DFT results

r2SCAN with HSE06 band edges predicts that a Tb atom occupying a Na lattice site in rhombohedral Na3Sn2ClF6 (space group R-3c) (crystallographic site 12c, frac. coords. [0, 0, 0.18]) (remark: further charges may be stable) has a N_unpaired (excluding 4f, q = +2) of 0.00, a N_unpaired (excluding 4f, q = +1) of 1 and a N_unpaired (excluding 4f, q = 0) of 0.00. r2SCAN+rVV10 with HSE06 band edges gives a Tm atom occupying a Na lattice site in orthorhombic K3Na2SnP3 (space group Cmce) (Wyckoff position 8d at (0.24, 0, 0)) a N_unpaired (excluding 4f, q = +2) of 0.00 and a N_unpaired (excluding 4f, q = +1) of 1. r2SCAN with HSE06 band edges predicts that a Ho-on-Li antisite in monoclinic Li6Ho(BO3)3 (space group P21/c) (4e site (0.43, 0.0, 0.32)) (remark: further charges may be stable) has a N_unpaired (excluding 4f, q = +2) of 0.00, a N_unpaired (excluding 4f, q = +1) of 1, a N_unpaired (excluding 4f, q = 0) of 0.00 and a N_unpaired (excluding 4f, q = -2) of 0.00. r2SCAN with HSE06 band edges predicts that a Tm atom occupying a Ba lattice site in triclinic Ba3Si2B6O16 (space group P-1) (Wyckoff position 1a (0, 0, 0)) (remark: further charges may be stable) has a N_unpaired (excluding 4f, q = +1) of 0.00 and a N_unpaired (excluding 4f, q = 0) of 1.